crystal	symmetry	case	theory	remark	formation energy with Fermi level in mid gap [eV]
ordered MgTe0.5Se0.5	#156	V_Se, growth conditions most conducive to defect formation	r2SCAN+rVV10 with HSE06 band edges	-	1.51
ordered In0.5Al0.5Sb	#115	Sb_Al, growth conditions most conducive to defect formation	r2SCAN+rVV10 with HSE06 band edges	-	1.39
ternary skutterudite Co2Ge3Te3	-	Sb_Te, 18f site at (0.05, 0.6, 0.6), most favorable growth conditions for the defect	r2SCAN with HSE06 band edges	further charges may be stable	0.09
C15H15NO8	#2	F_O, Wyckoff 2i, x = 0.05, y = 0.11, z = 0.1, at equilibrium with the decomposition phases	r2SCAN+rVV10 with HSE06 band edges	-	1.54
cubic Hf3N4	I-43d	interstitial Li, in equilibrium with the phases into which the crystal would decompose	r2SCAN with HSE06 band edges	-	5.02
HgPbP14	Pnma	O on P's site, site 8d at 0.14 0.05 0.14, in the growth that favours it most	r2SCAN with HSE06 band edges	-	1.53
CaGeO5Si	#15	Li_Ca, growth conditions most conducive to defect formation	r2SCAN with HSE06 band edges	further charges may be stable	0.31
AgC3O5N5	P21/c	O vacancy, site 4e at 0.1 0.66 0.47, in equilibrium with the phases into which the crystal would decompose	r2SCAN with HSE06 band edges	Its formation energy is below zero at every Fermi level, so either the crystal takes up this defect in bulk, or a competing phase that would limit it isn't listed	-1.16
ordered CdTe0.25Se0.75	#215	F_Se, growth conditions most conducive to defect formation	r2SCAN+rVV10 with HSE06 band edges	-	0.77
FeAs2	Pnnm	Fe vacancy, in the growth that favours it most	r2SCAN with HSE06 band edges	-	1.90
LiCa7Ge3H3	Pnma	Li vacancy, in the growth that favours it most	r2SCAN with HSE06 band edges	further charges may be stable	0.37
Tb3Cu3Sb4	I-43d	C on Sb's site, in the growth that favours it most	r2SCAN with HSE06 band edges	-	4.38
ordered Mg0.2Zn0.8Se	#156	V_Se, under growth conditions most conducive to the defect, on the 1a site at (0, 0, 0.13)	r2SCAN with HSE06 band edges	-	1.77
MgN2Zr	#166	V_N, growth conditions most conducive to defect formation	r2SCAN with HSE06 band edges	further charges may be stable	-0.22
rock-salt SrTe	#225	Sr_i, growth conditions most conducive to defect formation	r2SCAN+rVV10 with HSE06 band edges	further charges may be stable	1.78
antiperovskite Sr3SnO	Pm-3m	interstitial Sn, in the growth that favours it most	r2SCAN+rVV10 with HSE06 band edges	further charges may be stable	3.17
scheelite-type O4VY	-	F_O, growth conditions most conducive to defect formation	r2SCAN with HSE06 band edges	-	-0.10
Ag2PSe3	#19	O_Se, under growth conditions most conducive to the defect, on the 4a site at (0.24, 0.2, 0.79)	r2SCAN with HSE06 band edges	-	0.80
CdS	#186	Cd_S, growth environment in which the defect forms most readily, lattice site 2b (1/3, 2/3, 0.44)	r2SCAN+rVV10 with HSE06 band edges	-	1.48
Dy2S4Zn	#62	V_Zn, growth conditions most conducive to defect formation	r2SCAN with HSE06 band edges	-	0.71
CaGa2As2	R-3m	As vacancy, in the growth that favours it most	r2SCAN with HSE06 band edges	-	1.60
monoclinic Dy2O3	C2/m	Cl on O's site, site 2a at 0 0 0, in the growth that favours it most	r2SCAN with HSE06 band edges	-	-0.57
GaSe2	#1	I_Se, under growth conditions most conducive to the defect, on the 1a site at (0.4, 0.49, 0.43)	r2SCAN+rVV10 with HSE06 band edges	-	1.70
ordered ZnSe0.5S0.5	#160	F_Se, growth conditions most conducive to defect formation	r2SCAN with HSE06 band edges	-	0.97
rhombohedral perovskite AlBiO3	-	V_Al, growth conditions most conducive to defect formation	r2SCAN with HSE06 band edges	further charges may be stable	1.16
Zn3BeS4	I-42m	Be vacancy, in the growth that favours it most	r2SCAN with HSE06 band edges	further charges may be stable	0.75
Cl2SiTb2	#164	Mg_Tb, growth conditions most conducive to defect formation	r2SCAN+rVV10 with HSE06 band edges	-	2.20
CdSe	#186	Cd_i, growth conditions most conducive to defect formation	r2SCAN+rVV10 with HSE06 band edges	further charges may be stable	0.51
As4CdIn4S	#160	V_S, growth conditions most conducive to defect formation	r2SCAN+rVV10 with HSE06 band edges	further charges may be stable	1.22
2H-CSi	#186	Si_i, growth conditions most conducive to defect formation	r2SCAN with HSE06 band edges	-	8.37
C10H12La2O16	#14	V_H, defect on 4e at 0.3, 0.72, 0.01, at the chemical potentials of the phases the host would decompose to	r2SCAN+rVV10 with HSE06 band edges	-	1.14
chalcopyrite AlLiTe2	-	Al_Li, growth conditions most conducive to defect formation	r2SCAN+rVV10 with HSE06 band edges	-	1.27